r²SCAN predicts that CaZnGe in Pnma has a mean atomic volume of 20 Å³ per atom.
r2SCAN+rVV10 with HSE06 band edges predicts that Sn vacancy in Ag2SnSe2S in Cmc21 has a number of singly occupied orbitals in the -1 charge state of 1.
r²SCAN gives CoRh₆Zn in C2/m a second-order elastic constant C44 of 142 GPa, a second-order elastic constant C55 of 107 GPa, a second-order elastic constant C66 of 156 GPa, a second-order elastic constant C15 of -32.0 GPa, a second-order elastic constant C25 of -2.7 GPa and a second-order elastic constant C35 of 37.2 GPa.
r2SCAN+rVV10 predicts that amorphous Zn₂₉.₉In₁₁.₅Ga₄.₆O₅₄ (remark: a learned potential made the glass) has a mass per unit volume of 5.95 g/cm^3.
r²SCAN gives Zr₂Ru₃Bi₂ in R3m a Bader partial charge averaged over Zr sites of 1.54 e, a Bader partial charge averaged over Ru sites of -0.97 e and a Bader partial charge averaged over Bi sites of -0.09 e.
r²SCAN predicts that LaY3B24 in Cmmm has a closest B–B contact distance of 1.62 Å, a first-neighbor distance r(Y–B) of 2.96 Å and a first-neighbor distance r(La–B) of 3.01 Å.
r²SCAN gives CaPtSi in Pnma an incompressibility of 110 GPa.
r2SCAN shifted to the HSE06 gap predicts that Na₂Ba₂UO₂S₄ in P1̄ has a computed optical absorption onset relative to Eg of 0.24 eV, a direct absorption edge (α = 10 μm⁻¹) of 3.06 eV, an α_dir(589 nm) of 0.00 per μm and an ideal solar conversion efficiency of a 0.5 micron thick PV cell without phonon-assisted absorption of 7.2 %.
r2SCAN+U predicts that CsLiNpO3 in Cmcm has a ΔE_hull of 0.0 meV/atom and a theoretical density of 6.71 g/cm^3.
r²SCAN gives the neutral Ti vacancy (V_{Ti}) (6-fold site) in Ti₄SnN₂O in P6̄m2 (32-atom host supercell) an average outward displacement of the defect's nearest neighbors of 0.090 Å and a maximum host-atom displacement Δr_max of 0.152 Å.
r2SCAN + SOC predicts that holes in ilmenite-type TiSnO3 in R-3 has a thermoelectric power (TEP) at 900 K with doping of 1e+18 per cubic centimetre of 535 μV K⁻¹, a thermoelectric power (TEP) at 900 K with doping of 1e+19 per cubic centimetre of 343 μV K⁻¹ and a thermoelectric power (TEP) at 900 K with doping of 1e+20 per cubic centimetre of 162 μV K⁻¹.
r²SCAN gives BaGeN₂ in Cmce a Bader partial charge averaged over Ba sites of 1.48 e, a Bader partial charge averaged over Ge sites of 1.95 e and a Bader partial charge averaged over N sites of -1.72 e.